Calculated properties

## hexagonal Cu6RhAl in P-6m2
PBEsol results
ΔH_f: -0.09 eV/atom

## cubic NbZr3N4 in Pm-3m
r2SCAN results
ΔH_f: -1.73 eV/atom

## rhombohedral yttrium iodide in R-3
r2SCAN+rVV10 results
ΔH_f: -1.62 eV/atom
measured: formation enthalpy -147.4 kcal/mol (298 K)

## CsSnClIBr in P4/mmm, 2 + 2 superlattice
MS2 results
remark: doubtful: it includes the strain energy of another functional's geometry
ΔH_f: -1.30 eV/atom

## LaRh2Zn3 in P6/mmm
r2SCAN results
ΔH_f: -0.57 eV/atom

## cubic PbSrLi2 in Fm-3m
r2SCAN results
ΔH_f: -0.51 eV/atom

## tetragonal Al2BaTe4 in I422
r2SCAN+rVV10 results
ΔH_f: -1.05 eV/atom

## orthorhombic thallium triiodide in Pmma
r2SCAN+rVV10 results
ΔH_f: -0.30 eV/atom

## trigonal Pd4Na7As in P3m1, non-spin-polarized
r2SCAN results
ΔH_f: -0.20 eV/atom

## YBe2Si2 in P4/nmm
r2SCAN results
ΔH_f: -0.35 eV/atom

## tetragonal Zr2N in P4_2/mnm
LDA results
remark: doubtful: it includes the strain energy of another functional's geometry
ΔH_f: -1.54 eV/atom

## trigonal ScAgP2Se6 in P-31c
HSE06+D3 results
ΔH_f: -0.64 eV/atom